formula; method; remark; static dielectric constant ε0
a-Ge0.34As0.3Te0.22Se0.14; r2SCAN; a learned potential made the glass; 19.459
amorphous Ge31Se48S21; r2SCAN; a learned potential made the glass; 8.00
a-Nb0.64Ti0.36O2.32; r2SCAN; a learned potential made the glass; 27.297
a-InZnSnOx (In:Zn:Sn = 47:27:26); r2SCAN; a learned potential made the glass; 15.960
amorphous boron aluminum silicon calcium oxynitride (B0.42Al0.28Si0.16Ca0.14O1.274N0.157); r2SCAN; a learned potential made the glass; 7.015
a-Ta0.76Lu0.13Sc0.11O2.26; r2SCAN; a learned potential made the glass; 16.808
a-Si0.74B0.17Ge0.09O1.92; r2SCAN; a learned potential made the glass; 3.861
amorphous Sn43Ga34Zn23 oxide; r2SCAN; a learned potential made the glass; 12.962